First-principles data

Within r2SCAN+U, Ag₂Fe(BO₃)₂ (space group P1̄) is found to have a G of 42.6 GPa, a Young's modulus of 115 GPa, a Poisson's ratio of 0.35, a mass density of 5.47 g/cm3, a K of 110 GPa and a universal anisotropy factor A_U of 2.7.

BaSrSiO₄ (space group P2₁/m) was studied in derived from diffusion Monte Carlo on cohesion (with LDA's fixed nodes) and from the RPA on formation and cohesion (on r2SCAN's orbitals), where its cohesive-energy deficit in the random-phase approximation (RPA) equals 0.22 eV atom⁻¹.

Within r2SCAN, VMnB4 (space group I-4m2) is found to have a V 3d partial density of states at the Fermi level per eV per V atom of 1.08, a Mn 3d partial density of states at the Fermi level per eV per Mn atom of 0.67 and a B 2p partial density of states at the Fermi level per eV per B atom of 0.12.

Hf₃PtAl₃Ge₂ (space group P6̄2m) was studied in r2SCAN, where its worst-axis resistivity scaling figure of merit ρ_0 × λ equals 30.5 ×10⁻¹⁶ Ω m².

Within r2SCAN, CdZnSnO₄ (space group Imma) (remark: without LO-TO splitting) is found to have a top zone-centre optical mode of 607 1/cm.

Y2Pd3AgSn4 (space group P-4m2) was studied in r2SCAN, where its n(Sn 5s) per atom summed over filled states equals 1.4, its DOS-weighted average of E − E_F over occupied Sn 5s states equals -7.91 eV, its n(Sn 5p) per atom summed over filled states equals 2.9 and its DOS-weighted average of E − E_F over occupied Sn 5p states equals -3.12 eV.

EuGe₃ (space group P6₃/mmc) was studied in PBEsol, where its magnetic moment equals 1.7 μ_B/atom.

Within r2SCAN, Bi₃O₄Cl (space group C2/c) (T/K = 300) is found to have a lattice thermal conductivity along the a axis of 0.64 W m⁻¹ K⁻¹, a κ_lat (b axis) of 0.99 W m⁻¹ K⁻¹ and a LTC along the c-axis of 1.5 W m⁻¹ K⁻¹.

Within PBEsol, AgMgSn (space group I4mm) is found to have a bulk elastic modulus of 62 GPa.

Iridium-193 Mössbauer spectra of Ti₂Ir₅Pt (space group Pbam) was studied in r2SCAN, where its site-averaged isomer shift δ_IS (rel. to Ir metal) equals 0.63 mm/s.

Within HSE06, the XPS Cu 2p3/2 signal of Cu₂O (red copper oxide) (space group Cmcm) is found to have an E_B measured from E_VBM of 929.91 eV.

InGa₂BAs₄ (space group R3m) ((0001) in-plane biaxial strain of -0.8%) was studied in r2SCAN (remark: without LO-TO splitting), where its top zone-centre optical mode equals 630 1/cm.

Ti₂RuPt₅ (space group Pbam) was studied in r2SCAN, where its cell volume per atom equals 15 A^3/atom.

Within r2SCAN, CuSnAsS₄ (space group Imma) is found to have a m_e* of 0.36 m0.

Within r2SCAN+U, CsMo₄O₄(P₃O₁₀)(P₂O₇)₂ (space group P1̄) is found to have an average Bader volume of Cs of 37.7 Å3, an average Bader volume of Mo of 9.8 Å3, an average Bader volume of P of 2.8 Å3 and an average Bader volume of O of 16.5 Å3.

Within r2SCAN, ScHfIrAu (space group P4mm) is found to have a calculated energy gap of 0.0 eV.

Y₆RuAg₅ (space group Cmmm) was studied in r2SCAN, where its C44 equals 33.3 GPa, its C55 equals 31.7 GPa and its C66 equals 23.2 GPa.

Within r2SCAN, Y5RuRh4H30 (space group C2/m) is found to have a mass density of 4.95 g/cm3, a decomposition energy (negative if stable) of 32 meV atom⁻¹, an atomisation energy per atom of 3.38 eV atom⁻¹ and a DOS at the Fermi level of 0.02 per eV per atom.

SnSb4Te7 (space group P-3m1) (at 300 K) was studied in r2SCAN+rVV10, where its lattice heat conductivity equals 1.2 W m⁻¹ K⁻¹, its lattice contribution to thermal conductivity in the isotopically pure limit equals 1.3 W m⁻¹ K⁻¹, its lattice thermal conductivity at a grain size of 100 nm equals 1.1 W m⁻¹ K⁻¹, its phononic thermal diffusivity equals 1.0 mm²/s, its isochoric heat capacity per unit volume equals 1.25 MJ/(m³ K) and its heat-capacity-weighted anharmonic phonon linewidth as a percentage of frequency equals 3.5.

Within r2SCAN+rVV10 with HSE06 band edges, YF₃(010) covered by Ru(0001) is found to have an n-type Schottky barrier height of 4.05 eV.

Within r2SCAN, CsCl-type LiMg is found to have a magnetic moment of 0.0 μ_B/atom.

B2 ruthenium monoaluminide ((110) in-plane biaxial strain of +1.5%) was studied in LDA, where its near-Fermi-level density of states (DOS, window half-width ≈ 0.2 eV) equals 0.778 states/eV per atom, its mean Fermi speed equals 5.656 10⁵ m/s, its energy difference ΔE with respect to the unstrained lattice equals 7.509 meV atom⁻¹ and its half-trace of the in-plane stress tensor (compression negative) equals 6.206 GPa.

LiMgSbO₄ (space group Imma) was studied in HSE06, where its calculated direct gap E_g^dir equals 4.63 eV, its calculated E_g (with SOC) equals 4.45 eV and its calculated E_g^dir (with SOC) equals 4.63 eV.

DyZn3 (space group Pnma) was studied in r2SCAN, where its hyperbolic window width equals 0.00 eV and its mean imaginary part of the interband dielectric function from 800 to 2500 nm equals 39.

Within HSE06, NiAlO₂ (space group C2/m) is found to have an E (HSE06) of 229 GPa, an elastic shear modulus μ at the HSE06 level of 89 GPa and a K_0 of 177 GPa.

Within r2SCAN, Ba₂Ag₆As₅ (space group I4/mmm) is found to have an E_f of -0.4 eV atom⁻¹.

Within r2SCAN, AcVGe₃ (space group P6₃/mmc) is found to have a magnetic moment of 0.0 μ_B/atom.

Ba₂Ga₃Al (space group Fmmm) was studied in r2SCAN, where its n(Al 3p) per atom summed over filled states equals 2.5 and its DOS-weighted average of E − E_F over occupied Al 3p states equals -2.00 eV.

WRu2Cu (space group Fm-3m) was studied in r2SCAN, where its mass density equals 13.58 g/cm3, its ⟨d_NN⟩ equals 2.614 Å, its a equals 6.036 Å and its average Ru-site bond length (12 nearest neighbors) equals 2.748 Å.

V₂MoFe (space group P4/mmm) was studied in r2SCAN, where its local magnetic moment on V equals -0.95 μ_B, its local magnetic moment on Mo equals 0.47 μ_B and its local magnetic moment on Fe equals 2.44 μ_B.

Within r2SCAN+rVV10 with HSE06 band edges, BeS(100) (F4̄3m) on a SrS(100) (Fm3̄m) substrate is found to have a VBO (film relative to the substrate) of 0.72 eV and a CBO (film relative to the substrate) of 1.38 eV.

Within r2SCAN with HSE06 band edges, an Ag-for-Hf substitution (AgHf) in ferroelectric orthorhombic hafnium(IV) oxide is found to have a no. of unpaired e⁻ (charge +1) of 0.00, a no. of unpaired e⁻ (charge 0) of 1, a no. of unpaired e⁻ (charge -2) of 1 and a no. of unpaired e⁻ (charge -3) of 0.00.